Simulation summary

Formula & Space group & Functional & Energy above the convex hull [meV atom⁻¹] & Calculated density [g/cm^3] & E_form (SOC) [eV atom⁻¹] & experimental value \\
\hline
cubic SnMnF₆ & Fm-3m, cubic & r²SCAN+U & 11 & 3.54 & -2.836 & SnMnF6 (LiSbF6 type, R-3): density 3.99 g/cm³ (from X-ray cell) \\